Q: What does r²SCAN give for HfTiZr2Ta4Ge4 [P4mm]?
A: The cell volume V is 218.0 Å³ and the number of atoms in the cell is 12.

Task: estimate the r2SCAN+rVV10 result for orthorhombic Cs5Au2OI [Immm].
Answer: conventional cell volume (Z = 2) 779.8 Å³ and volume per atom 43.32 Å³